DFT results

1. amorphous germanium-tellurium-sulfur (26 at.% Ge, 16 at.% Te and 58 at.% S): r2SCAN+rVV10 (remark: a learned potential made the glass; its conductivities tend to be high) Cahill-Pohl minimum thermal conductivity at 300 K 0.30 W/(m K), Cahill-Pohl minimum thermal conductivity at high temperature 0.31 W/(m K), longitudinal speed of sound 2.49 km/s, transverse speed of sound 1.37 km/s
2. C12H14CoN4O6 in P-1: r2SCAN+rVV10 elastic constant (C24) 2.5 GPa, elastic constant (C25) -4.0 GPa, elastic constant (C26) -3.8 GPa, elastic constant (C34) -0.8 GPa, elastic constant (C35) -14.1 GPa, elastic constant (C36) -5.5 GPa
3. Nb-Cr-Co compound NbCrCo in Imma, at 12 GPa: PET-OMat-S (machine-learned potential) lowest optical phonon at the zone centre (negative if imaginary) 137.3 cm⁻¹
4. potassium ruthenium tungsten oxide (K2RuW3O12) in R-3m: DFT (r2SCAN) distance to the next valence band of its spin 0.59 eV
5. strontium calcium silver nitride (SrCa2AgN) in P4/mmm: DFT (LDA) resistivity times mean free path, ρλ (along c) 22.03 10⁻¹⁶ Ω m²
6. La2Au3GaAl4 in P-4m2: PBEsol+SOC resistivity at 300 K (a) 18 μΩ cm, resistivity at 300 K (c) 56 μΩ cm
7. La2Y2Ge2O in I4/mmm: DFT (r2SCAN) formation energy -1.6 eV per atom
8. Ca3SnCl8 in R-3m: r2SCAN+rVV10 distance to the next valence band 1.43 eV
9. bismuth molybdenum oxide (Bi10Mo3O24) in C2, vacant Bi site, site 4c at 0.24 0.48 0.81: r2SCAN with HSE06 band edges (remark: further charges may be stable) transition level above valence band (+1/-3) 1.60 eV, transition level below conduction band (+1/-3) 2.21 eV
10. Ru-Rh-Pt compound RuRh2Pt in I-4m2: DFT (r2SCAN) nearest neighbours (Rh–Pt) 2.70 Å, nearest neighbours (Ru–Rh) 2.70 Å
11. barium thorium fluoride (Ba2ThF8) in I4/mmm: DFT (r2SCAN) r2SCAN gap without the coupling 7.54 eV
12. orthorhombic AgF2: hybrid DFT (HSE06) sizes of the largest moments within atomic spheres (Ag) 0.60 μB; vs experiment: ordered moment = 0.66 μB (orthorhombic, for Ag, 4.2 K)
13. Mn-Pd-Sn compound MnPd5Sn in P4/mmm: DFT (r2SCAN) interband ε2 (3 eV) 11, interband ε2 (5 eV) 5.4
14. NaCl-type SrS: DFT (PBE) formation energy -2.2 eV per atom; vs experiment: formation enthalpy = -108.1 kcal/mol (NaCl type)
15. zirconium vanadium indium carbide (Zr4V2In3C3) in C2/c: DFT (r2SCAN) volume 17 Å³ per atom
16. Ag9Au2Sb in P4/mmm: DFT (r2SCAN) absorption of a small sphere in water (400 to 700 nm) 27 μm²/μm³, absorption of a small sphere in water (700 to 1350 nm) 1.8 μm²/μm³
17. barium gold silicide (BaAu6Si2) in P4/mmm: DFT (r2SCAN) states at Fermi level with spin-orbit coupling 0.25 per eV per atom
18. Hf2MoIr in Fm-3m: DFT (r2SCAN) colour CIELAB (L*) 76, colour CIELAB (a*) 3, colour CIELAB (b*) 2, colour CIELAB (C*) 4
19. Sn3SSe2 in C2/c: PET-OMat-S (machine-learned potential) lowest optical phonon at the zone centre (negative if imaginary) -50.72 cm⁻¹
20. Mg-Pt-In compound Mg2PtIn in P4/mmm: DFT (r2SCAN) states at Fermi level with spin-orbit coupling 0.26 per eV per atom
21. CdAs in Pbca: DFT (r2SCAN) energy above hull 11 meV/atom, cohesive energy 2.13 eV/atom, density 6.49 g/cm³; vs experiment: density = 6.63 g/cm³ (orthorhombic)
22. NiTi/Al2O3 interface: r2SCAN with HSE06 band edges (remark: a learned potential made the glass; doubtful) hole barrier 4.51 eV
23. Ir2InGa in P4/mmm: MACE-MPA-0 (machine-learned potential) shear modulus (Hill average) 65.48 GPa, Young's modulus (Hill average) 177.8 GPa, elastic constant C11 338.3 GPa, elastic constant C12 118.8 GPa, elastic constant C13 177.8 GPa, elastic constant C33 255.8 GPa
24. rubidium zinc chromium sulfide (Rb2ZnCrS4) in Fddd: r2SCAN+rVV10 energy above hull 67 meV/atom, cohesive energy 3.53 eV/atom, density 3.21 g/cm³
25. TaPt2 in Cmcm, +0.75% uniaxial strain along [100]: optB88-vdW density of states within about 0.2 eV of the Fermi level 0.419 states/eV per atom, energy relative to the unstrained cell 0.844 meV/atom, uniaxial stress, positive in tension 2.214 GPa
26. rubidium ruthenium fluoride (RbRuF6) in R-3m, (11-20) facet, 7.8 Å film: SevenNet-0 (machine-learned potential) surface energy 0.1 J/m²
27. hcp Gd in P63/mmc: HSE06+D3 lattice constant a 3.570 Å, lattice constant c 5.767 Å; vs experiment: a = 3.631, c = 5.777 Å (hcp, 293 K)
28. manganese gallium tantalum oxide (MnGaTaO6) in P4_2nm: hybrid DFT (HSE06) sizes of the largest moments within atomic spheres (Mn) 2.64 μB
29. ordered AlP0.5As0.25Sb0.25 in Amm2, -0.75% biaxial strain in the (001) plane: hybrid DFT (HSE06) calculated smallest direct gap 1.281 eV
30. yttrium iridium oxide (Y3IrO) in Cmcm: DFT (r2SCAN) mean Bader charge (Y) 1.51 e, mean Bader charge (Ir) -2.90 e, mean Bader charge (O) -1.55 e
31. Ta-Cr compound Ta3Cr in P4/mmm: DFT (r2SCAN) states at Fermi level with spin-orbit coupling 1.06 per eV per atom, cohesive energy with spin-orbit coupling 6.44 eV/atom
32. 1T-TiTe2 in P-3m1, Pt substituting for Ti, 1 in 9: vdW-DF-cx density of states within about 0.4 eV of the Fermi level 0.531 states/eV per atom